According to PBE0, tetragonal barium molybdate(VI) has an ε(0) of 9.8. Experimentally, it has a static permittivity of 9.3 (ceramic, microwave frequency).